First-principles data

Task: estimate the r2SCAN meta-GGA result for monoclinic KBe2B3O7 (C2/c, no. 15).
Answer: √⟨u²⟩ per Cartesian component for K at 0 K 0.059 angstrom, √⟨u²⟩ per Cartesian component for Be at 0 K 0.060 angstrom, √⟨u²⟩ per Cartesian component for B at 0 K 0.054 angstrom and √⟨u²⟩ per Cartesian component for O at 0 K 0.059 angstrom

Q: What does r²SCAN+rVV10 give for Rb3FeS3 (P21/c)?
A: The √⟨u²⟩ per Cartesian component for Rb at 0 K is 0.057 angstrom, the √⟨u²⟩ per Cartesian component for Fe at 0 K is 0.048 angstrom and the √⟨u²⟩ per Cartesian component for S at 0 K is 0.062 angstrom.

Task: estimate the r2SCAN meta-GGA result for half-Heusler HoNiBi.
Answer: √⟨u²⟩ per Cartesian component for Ho at 0 K 0.032 angstrom, √⟨u²⟩ per Cartesian component for Ni at 0 K 0.044 angstrom and √⟨u²⟩ per Cartesian component for Bi at 0 K 0.030 angstrom

Task: estimate the r2SCAN meta-GGA result for orthorhombic Ca3AlP3 (Pnma, no. 62).
Answer: √⟨u²⟩ per Cartesian component for Ca at 0 K 0.052 angstrom, √⟨u²⟩ per Cartesian component for Al at 0 K 0.052 angstrom and √⟨u²⟩ per Cartesian component for P at 0 K 0.052 angstrom

Task: estimate the r²SCAN+rVV10 result for monoclinic InAl2As3 (Cc, no. 9).
Answer: √⟨u²⟩ per Cartesian component for In at 0 K 0.041 angstrom, √⟨u²⟩ per Cartesian component for Al at 0 K 0.052 angstrom and √⟨u²⟩ per Cartesian component for As at 0 K 0.041 angstrom

Task: estimate the r²SCAN+U result for triclinic MgFeF6 (P-1, no. 2).
Answer: √⟨u²⟩ per Cartesian component for Mg at 0 K 0.054 angstrom, √⟨u²⟩ per Cartesian component for Fe at 0 K 0.040 angstrom and √⟨u²⟩ per Cartesian component for F at 0 K 0.066 angstrom

Task: estimate the r2SCAN meta-GGA result for grossite (CaAl4O7).
Answer: √⟨u²⟩ per Cartesian component for Ca at 0 K 0.048 angstrom, √⟨u²⟩ per Cartesian component for Al at 0 K 0.044 angstrom and √⟨u²⟩ per Cartesian component for O at 0 K 0.056 angstrom

Task: estimate the r²SCAN+rVV10 result for trigonal Cs3Sb2Br9 (P-3m1, no. 164).
Answer: √⟨u²⟩ per Cartesian component for Cs at 0 K 0.057 angstrom, √⟨u²⟩ per Cartesian component for Sb at 0 K 0.042 angstrom and √⟨u²⟩ per Cartesian component for Br at 0 K 0.061 angstrom